First-principles data

compound & space group & method & remark & magnetic moment [μB per formula unit] \\
\hline
La4Cu6MnS10 & #2 & r²SCAN+D4 & in its own antiferromagnetic order & 0.00 \\
SrCaDySbO6 & #216 & r²SCAN & another spin order may be lower & 5.0 \\
Ba2Ag2Se3 & #12 & r²SCAN+rVV10 & - & 0.00 \\
Eu2Al2GeS7 & #113 & PBE+U & another spin order may be lower & 14.00 \\
Li10Ge5IrO18 & #13 & r²SCAN & the magnetic order is undecided & 1.00 \\
Mn2Se3 & #148 & mBEEF & - & 7.18 \\
Li3YBi2Se2S4 & #164 & r²SCAN+D4 & - & 0.00 \\
CrMnS2 & Imm2 & PBE & another spin order may be lower & 7.27 \\